DFT results

GGA-PBEsol predicts that Ni3Pd3Cd2 [P-3m1] (2 + 2 superlattice) has a ΔEf of -0.05 eV per atom.

r²SCAN gives the neutral Sr vacancy in SrAu2Ge2 [I4/mmm] (Sr-rich regime) an energy of formation of 3.77 eV.